In₂Ga₄P₃As₃ (No. 156) | SCAN+rVV10 | computed lowest direct band-gap energy E_dir 0.372 eV
Ti8N5 (P-4m2), partner: sapphire(0001) | a learned potential, on a structure that it relaxed and DFT didn't | adhesion energy per unit area on α-Al2O3(0001) from a machine-learned interatomic potential (MLIP-optimized geometry, no DFT optimization) 2.14 J/m² | ratio of work of adhesion on sapphire(0001) to work of cohesion (computed and relaxed with a machine-learning potential, not DFT) 0.38
a-Si₀.₄₄C₀.₂₆H₀.₂₄O₀.₀₆ (density 2.116 g/cm³) | r2SCAN+rVV10 (remark: a learned potential made the glass) | average C Born effective charge Z* -2.40 e | average H Born effective charge Z* -0.47 e | average O Born effective charge Z* -2.26 e | average Si Born effective charge Z* 1.97 e
RbKMn₂Br₆ (No. 15) | r2SCAN+U+rVV10 | absolute value of the nuclear quadrupole coupling constant of potassium 1.09 MHz | highest K NQR frequency 0.616 MHz | Mn-site Vzz 3.37 ×10²¹ V/m² | EFG asymmetry parameter η at the Mn site 0.90 | absolute value of the nuclear quadrupole coupling constant of manganese 26.9 MHz | highest Mn NQR frequency 7.23 MHz
Hf2FeP (P21/m) | r²SCAN | mass per unit volume 11.39 g/cm^3 | formation energy with respect to competing phases 160 meV atom⁻¹ | DOS at EF 0.73 per eV per atom
NiPd₃Au₆ (No. 12) | r²SCAN | average volume per atom 16.1 Å³ per atom
CrV2O4 (I41/a) | r2SCAN+U | Cr-site Vzz -3.65 ×10²¹ V/m² | EFG asymmetry parameter η at the Cr site 0.00 | absolute value of the nuclear quadrupole coupling constant of chromium 13.3 MHz | highest Cr NQR frequency 6.63 MHz | V-site Vzz -6.43 ×10²¹ V/m² | EFG asymmetry parameter η at the V site 0.48
La₀.₅Y₀.₅Al₀.₅Ga₀.₅O₃/LaAlO₃ interface (substrate: La₀.₅Y₀.₅Al₀.₅Ga₀.₅O₃(001)) | a dielectric-dependent hybrid with spin–orbit coupling | VBO (first layer − the second layer) -0.149 eV | computed Eg(first layer) 7.115 eV | computed Eg(second layer) 5.657 eV
GdReB₄ (No. 55) | r²SCAN | formation energy per atom -0.60 eV/atom
TmCoSi (No. 62) | r²SCAN | maximum atomic-sphere spin moment excluding 4f moments 0.91 Bohr magnetons | avg. spin splitting (VBM − 1 eV to VBM) 0.043 eV | mean spin-splitting energy over the first 1 eV of the unoccupied bands 0.058 eV | maximum spin polarisation of the current 17 % | energy of the lowest competing magnetic order relative to the lowest altermagnetic order 3.8 meV per magnetic atom
Sc₃PtZn₂ (No. 164) | r²SCAN | G-modulus 46.7 GPa | tensile modulus 122 GPa | transverse contraction ratio 0.30 | mass per unit volume 7.06 g/cm^3 | bulk modulus (K) 103 GPa | elastic anisotropy index Aᵁ 1.6
NiCu (P63/mmc) | r²SCAN | mean-field critical temperature 187 K | Weiss constant θ 152 K | spin wave (SW) bandwidth WSW 385 meV
Zr₃Ge₂Sn (No. 156) | HSE06 | DOS near EF (about ±0.4 eV) 0.498 states/eV per atom
Fe₃Co₄Si (No. 229), Cu as a dilute alloying solute | r²SCAN | Cu solution enthalpy 0.28 eV | heat of solution of copper at its solubility limit 0.28 eV | ΔV_rel(Cu) -0.7 Å3 | ΔH_sol(saturation) − ΔH_sol(elemental reference) 0.00 eV
HgNi₂Se₃ (No. 164) | r²SCAN | magnetization M 0.00 Bohr magnetons per atom
amorphous silicon strontium oxynitride (Sr/(Si+Sr) = 0.09, N/(N+O) = 0.6) | r2SCAN+rVV10 (remark: a learned potential made the glass) | phonon heat capacity Cv(500 K) in the harmonic approximation 0.873 J/g·K | phonon heat capacity Cv(600 K) in the harmonic approximation 0.934 J/g·K
Ti₂Pt₂Se₅Te₃ (No. 156) | HSE06+D3(BJ) (remark: doubtful: the run may have ended in a false, metastable or unconverged electronic or spin state) | largest on-site spin moment 0.178 Bohr magnetons
TiTa2W (Fm-3m) | r²SCAN | N(EF) with SOC 1.12 per eV per atom | E_coh with spin-orbit coupling 6.84 eV/atom
Sr3Ga2P4 (C2/c), at 600 K | r²SCAN | force from third-order IFCs as % of that from second-order IFCs at classical thermal displacements 27 | percent of heat-carrying phonon scattering due to four-phonon processes 16 | percentage of lattice thermal conductivity from wave-like tunnelling 19
Ba(OH)Br·2H2O (P4/nmm), electrons | r2SCAN with spin–orbit coupling | S at carrier concentration 1e+18 cm⁻³ and T = 300 K -479 μV/K | S at carrier concentration 1e+19 cm⁻³ and T = 300 K -284 μV/K | S at carrier concentration 1e+20 cm⁻³ and T = 300 K -104 μV/K | S at carrier concentration 1e+21 cm⁻³ and T = 300 K -21 μV/K
MgGa₂S₄ (103) surface (No. 82) | r²SCAN | E_surf 0.68 J/m²
SbPF₆ (No. 6) | r2SCAN+rVV10 | average volume per atom 16.2 Å³ per atom
chalcopyrite Ga₂AsSb | LDA | average volume per atom 24.8 Å³ per atom
Na2U2ZrS6 (C2/m) | r²SCAN | average Bader volume per Na atom 9.6 Å3 | average Bader volume per U atom 20.7 Å3 | average Bader volume per Zr atom 13.3 Å3 | average Bader volume per S atom 32.5 Å3